Computed values

With SevenNet-0 (machine-learned potential), we obtain for monoclinic Zn2CdMgO4 (Pm) a unit cell volume of 214.7 Å³, a number of formula units Z of 2 and a volume per atom of 13.42 Å³.
Calculations on In2SnF4 (I4/mmm) with rVV10 yield a unit cell volume (14 atoms) of 268.2 Å³.
With r²SCAN, we obtain for orthorhombic In8AsPSb6 (Imm2) a unit cell volume of 1060 Å³ and a number of formula units Z of 2.
With SG4, we obtain for tetragonal Zr4GeSi (I422) a unit cell volume of 230.3 Å³ and a number of formula units Z of 2.
Calculations on KAlSe2 (I4/mcm) with r²SCAN yield a unit cell volume (Z = 4) of 419.5 Å³.
With revPBE, we obtain for orthorhombic Re2P (Pnma) a unit cell volume of 167.6 Å³, a number of formula units Z of 4 and a volume per atom of 13.97 Å³.
With r²SCAN, we obtain for trigonal PtIr2Mg6 (P-3m1) a unit cell volume of 148.4 Å³, a number of atoms in the cell of 9 and a volume per atom of 16.49 Å³.
With r²SCAN, we obtain for Ba2MgCdAs4 (I-4m2) a unit cell volume of 433.6 Å³, a number of formula units Z of 2 and a volume per atom of 27.10 Å³.
With r²SCAN, we obtain for tetragonal CuPt2Co (P4/mmm) a unit cell volume of 54.08 Å³, a number of atoms in the cell of 4 and a volume per atom of 13.52 Å³.
With r²SCAN, we obtain for tetragonal SnCd2Zn4O8 (I4/mmm) a unit cell volume (30 atoms) of 358.5 Å³.
Calculations on Ge8S3Se5 (C2/m) with PBE yield a unit cell volume of 690.6 Å³ and a number of atoms in the cell of 32.
With HSE06, we obtain for tetragonal AgSrTeBr (P4/nmm) a unit cell volume of 230.4 Å³ and a number of formula units Z of 2.